First-principles data

r²SCAN+D3(BJ) run on SrZrO2Se (P4/mmm) finished: unit cell volume (5 atoms) = 93.77 Å³
PBEsol run on MgZn7O8 (P3m1) finished: unit cell volume = 189.7 Å³, number of formula units Z = 1
PET-MAD-S 1.6 (machine-learned potential) run on Zr2AgAl (Cmmm) finished: unit cell volume (8 atoms) = 155.2 Å³
r2SCAN run on MgV2Mo (Fm-3m) finished: unit cell volume (16 atoms) = 249.4 Å³
r²SCAN+rVV10 run on Ba2GeSb2 (P21/c) finished: unit cell volume (20 atoms) = 725.6 Å³
PET-OMAD-S (machine-learned potential) run on TaS4 (P4/mcc) finished: unit cell volume (Z = 2) = 181.1 Å³
OFR2 run on WPd3 (I4/mmm) finished: unit cell volume (8 atoms) = 116.7 Å³, volume per atom = 14.58 Å³
r2SCAN run on SnGe (C2/m) finished: unit cell volume = 185.3 Å³, number of atoms in the cell = 8
LDA run on Sc2Ge2O5 (P-3m1) finished: unit cell volume (Z = 1) = 111.4 Å³
MACE-MPA-0 (machine-learned potential) run on PdNiSn (P-62m) finished: unit cell volume (Z = 3) = 142.8 Å³
SevenNet-l3i5 (machine-learned potential) run on ullmannite-type IrBiSe finished: unit cell volume = 260.7 Å³, number of atoms in the cell = 12
revPBE run on Ag2In (R-3m) finished: unit cell volume (hexagonal axes) = 187.6 Å³, number of atoms in the cell = 9, volume per atom = 20.84 Å³
r2SCAN run on Cu2CdSnSe4 (copper cadmium tin selenide) (Fmm2) finished: unit cell volume (32 atoms) = 786.8 Å³
MACE-MPA-0 (machine-learned potential) run on Ba2SnO4 (barium orthostannate) (Fddd) finished: unit cell volume = 1177 Å³, number of formula units Z = 8
MACE-MPA-0+D3(BJ) (machine-learned potential) run on HgZnSe2 (I-42d) finished: unit cell volume = 414.3 Å³, number of atoms in the cell = 16
r2SCAN run on CaLaAl (C2/m) finished: unit cell volume (Z = 4) = 370.9 Å³, volume per atom = 30.91 Å³
spline MEAM (force field) run on R8 silicon (remark: doubtful: this method may have relaxed the cell to another structure than the given one) finished: unit cell volume (hexagonal axes) = 408.7 Å³, number of atoms in the cell = 24
r2SCAN run on KGaSn2S6 (P1) finished: unit cell volume (10 atoms) = 270.3 Å³
PET-OMat-S (machine-learned potential) run on CaMg5Al2 (C2/m) finished: unit cell volume = 368.7 Å³, number of formula units Z = 2
SevenNet-l3i5+D3(BJ) (machine-learned potential) run on CsAcO2 (P63/mmc) finished: unit cell volume = 177.1 Å³, number of atoms in the cell = 8
PBE+D3(BJ) run on TiSnSe4 (P3m1) finished: unit cell volume = 140.8 Å³, number of atoms in the cell = 6
r2SCAN run on V6FeGe (Pm-3) finished: unit cell volume (Z = 1) = 103.4 Å³
r2SCAN run on KSbO2 (C2/c) finished: unit cell volume = 300.3 Å³, number of atoms in the cell = 16, volume per atom = 18.77 Å³
HSE06+D3 run on HgO (mercuric oxide) (P3221) (remark: doubtful: two programs disagree under rev-vdW-DF2) finished: unit cell volume (6 atoms) = 103.6 Å³